1. Ga2 Ge1 Te4 (space group #11): r²SCAN+rVV10 total spin moment 0.00 μB per formula unit
2. magnetite (ferroferric oxide) (space group #227): DFT (r2SCAN) total spin moment 4.00 μB per formula unit
3. LaCoSi (space group P4/nmm): rev-vdW-DF2 total spin moment 0.35 μB per formula unit
4. Rh3 Sb1 (space group #221): DFT (r2SCAN) total spin moment 0.00 μB per formula unit